Computed values

formula	space group	theory	remark	result
InGaNAs	Cm	PBEsol	-	unit cell volume (16 atoms) 298.7 Å³
rhombohedral MgPb₂S₅Sn₂	R3m	MACE-MPA-0 (machine-learned potential)	-	unit cell volume (hexagonal axes) 734.9 Å³; number of formula units Z 3; volume per atom 24.50 Å³
ZrSnO3	R-3	r²SCAN+rVV10	-	unit cell volume (hexagonal axes, 30 atoms) 516.9 Å³
rhombohedral HgS₂Zn	R3m	PET-OMAD-S (machine-learned potential)	-	unit cell volume (hexagonal axes) 265.2 Å³; number of atoms in the cell 12
orthorhombic AlBPSb	Pmm2	PBE+D3	-	unit cell volume 76.22 Å³; number of atoms in the cell 4
monoclinic CuNb₂Se₁₂Tl₃	P2₁/c	r²SCAN+D3	D3 may have made this false	unit cell volume (72 atoms) 1922 Å³; volume per atom 26.69 Å³
Ag2GeSTe2	Cmc21	r²SCAN	-	unit cell volume 671.0 Å³; number of atoms in the cell 24
NiAs-type AsCo	-	PBEsol	-	unit cell volume 52.90 Å³; number of atoms in the cell 4